formula & symmetry & theory & result \\
\hline
tetragonal Al$_{2}$InN$_{4}$Sc & P-4m2 & PET-MAD-S 1.6 (machine-learned potential) & cell volume 100.6 Å³; number of formula units Z 1 \\
GeSiP$_{2}$O & Cc, monoclinic & MACE-MPA-0 (machine-learned potential) & cell volume 392.6 Å³; number of formula units Z 4; volume per atom 19.63 Å³ \\
rhombohedral HoKO$_{2}$ & R-3m & r2SCAN & cell volume (hexagonal axes, Z = 3) 189.1 Å³; volume per atom 15.76 Å³ \\
monoclinic As$_{2}$BaO$_{8}$Zr & C2/m & r2SCAN+rVV10 & cell volume (24 atoms) 374.6 Å³ \\
rock-salt indium(III) arsenide & - & LAK & cell volume 193.8 Å³; number of atoms in the cell 8 \\
trigonal LaMnNbO$_{6}$ & P312 & r2SCAN+rVV10 & cell volume (9 atoms) 117.0 Å³ \\
lanthanum hafnium oxide pyrochlore & - & PBEsol & cell volume (88 atoms) 1229 Å³; volume per atom 13.97 Å³ \\
trigonal Pt$_{2}$S$_{6}$Sn & P-3m1 & PBE+D3(BJ) & cell volume 172.6 Å³; number of atoms in the cell 9 \\
tetragonal Bi$_{2}$ClKOS$_{2}$ & P4/nmm & r2SCAN+rVV10 & cell volume 327.9 Å³; number of atoms in the cell 14 \\
double perovskite AgCl$_{6}$K$_{2}$Sb & - & RPBE & cell volume 1317 Å³; number of formula units Z 4 \\
InGaS3 & Cmc21 & BEEF-vdW & cell volume 483.9 Å³; number of formula units Z 4; volume per atom 24.19 Å³ \\
cubic AlCu & Pm-3m & PBE & cell volume 26.81 Å³; number of atoms in the cell 2; volume per atom 13.40 Å³ \\